{"formula": "CoLa8Pt2Ru", "sg": "P2/m", "xc": "r²SCAN", "La 5d electron count per atom (filled states)": 2.1, "occupied La 5d band centre relative to E_F [eV]": -1.73, "La 4f electron count per atom (filled states)": 0.2, "occupied La 4f band centre relative to E_F [eV]": -1.92, "Co 3d electron count per atom (filled states)": 7.9, "occupied Co 3d band centre relative to E_F [eV]": -1.69}
{"formula": "Cu2MnPt8", "sg": "C2/m", "xc": "r²SCAN", "Mn 3d electron count per atom (filled states)": 5.5, "occupied Mn 3d band centre relative to E_F [eV]": -2.91, "Pt 5d electron count per atom (filled states)": 9.0, "occupied Pt 5d band centre relative to E_F [eV]": -3.39, "Cu 3d electron count per atom (filled states)": 9.7, "occupied Cu 3d band centre relative to E_F [eV]": -2.34}